Computed values

* Mg2CuAl intermetallic (space group P6_3/mmc): DFT (r2SCAN) NN Cu–Al separation 2.52 Å, NN Mg–Cu separation 2.79 Å
* Ca2MgNpO6 (space group P21/c): DFT (r2SCAN) NN Np–O separation 2.06 Å, NN Mg–O separation 2.10 Å, NN Ca–O separation 2.33 Å
* scandium molybdenum phosphide (ScMo13P9) (space group P-6m2): DFT (r2SCAN) NN Mo–P separation 2.38 Å, NN Sc–P separation 2.84 Å
* magnesium platinum boride (MgPt6B3) (space group Cm): DFT (r2SCAN) NN Pt–B separation 2.09 Å, NN Mg–B separation 2.57 Å
* indium gallium sulfide (InGaS3) (space group Cmc2_1): r²SCAN+rVV10 NN Ga–S separation 2.23 Å, NN In–S separation 2.54 Å
* TbCoO3 (space group Pnma): r²SCAN+U NN Co–O separation 1.91 Å, NN Tb–O separation 2.24 Å
* Sc4Bi2SbTe (space group P2/m): r²SCAN+rVV10 NN Sc–Sb separation 2.93 Å, NN Sc–Bi separation 2.95 Å, NN Sc–Te separation 2.97 Å
* CsNaAgH3 (space group P21/m): DFT (r2SCAN) NN Ag–H separation 1.70 Å, NN Na–H separation 2.40 Å, NN Cs–H separation 2.90 Å
* Hf4BCS2 (space group P2/m): DFT (r2SCAN) NN Hf–C separation 2.31 Å, NN Hf–B separation 2.33 Å, NN Hf–S separation 2.67 Å
* MnPt6In (space group Fm-3m): DFT (r2SCAN) NN Mn–Pt separation 2.81 Å, NN Pt–In separation 2.81 Å, nearest-neighbour Pt–Pt distance 2.81 Å
* V2Co9Ga intermetallic (space group P4/mmm): DFT (r2SCAN) NN V–Co separation 2.45 Å, nearest-neighbour Co–Co distance 2.46 Å, NN Co–Ga separation 2.48 Å
* Co4Pt5 (space group I4/mmm): DFT (r2SCAN) nearest-neighbour Co–Co distance 2.37 Å, nearest-neighbour Pt–Pt distance 2.62 Å